Simulation summary

rhombohedral nickel hexathiohypodiphosphate (R-3) was studied in r2SCAN+rVV10, where its vibrational entropy (50 K) equals 0.19 k_B per atom, its vibrational entropy (100 K) equals 0.77 k_B per atom, its vibrational entropy (200 K) equals 2.00 k_B per atom, its vibrational entropy (298 K) equals 2.95 k_B per atom, its vibrational entropy (600 K) equals 4.86 k_B per atom and its vibrational entropy (1000 K) equals 6.35 k_B per atom.
Within PBEsol+DMFT, cubic titanium iron cobalt silicide TiFeCoSi (F-43m) is found to have an electronic heat capacity coefficient γ of 22.044 mJ/(mol K²).
Within r2SCAN, harmonic, at constant volume, GeS2 (I-42d) is found to have a harmonic heat capacity at 298 K by r2SCAN of 65.7 J/(mol K). Experiment gives GeS2 (phase not stated) a heat capacity of 15.702 cal/(mol K) (298 K).
tetragonal chromium palladium germanide CrPd<sub>14</sub>Ge (P4/mmm) was studied in r2SCAN, where its energy above hull equals 34 meV/atom, its cohesive energy equals 4.17 eV/atom, its states at Fermi level equals 1.25 per eV per atom, its unenhanced Sommerfeld coefficient equals 47.2 mJ/(mol K²) and its density equals 11.31 g/cm³.
Within r2SCAN, trigonal ScPd<sub>2</sub>In<sub>2</sub> intermetallic (P-3m1) is found to have an energy above hull of 6 meV/atom, a cohesive energy of 4.15 eV/atom, a states at Fermi level of 0.32 per eV per atom, an unenhanced Sommerfeld coefficient of 3.75 mJ/(mol K²) and a density of 8.13 g/cm³.
orthorhombic Hf<sub>2</sub>IrPt<sub>5</sub> intermetallic (Pbam) was studied in r2SCAN, where its energy above hull equals 7 meV/atom, its cohesive energy equals 7.13 eV/atom, its states at Fermi level equals 0.41 per eV per atom, its unenhanced Sommerfeld coefficient equals 7.68 mJ/(mol K²), its density equals 19.87 g/cm³ and its formation energy with spin-orbit coupling equals -1.070 eV/atom.
Within PBEsol+DMFT, orthorhombic PdPt intermetallic (Cmmm) (remark: doubtful: the cells may differ in a second way, such as a distortion that only some of them made, so their differences needn't come from the stated change) is found to have an electronic heat capacity coefficient γ of 5.582 mJ/(mol K²).
orthorhombic tantalum niobium boride Ta<sub>3</sub>Nb<sub>2</sub>B<sub>6</sub> (Cmmm) was studied in r2SCAN, where its energy above hull equals 16 meV/atom, its cohesive energy equals 7.56 eV/atom, its states at Fermi level equals 0.25 per eV per atom, its unenhanced Sommerfeld coefficient equals 6.6 mJ/(mol K²), its density equals 11.19 g/cm³ and its formation energy with spin-orbit coupling equals -0.839 eV/atom.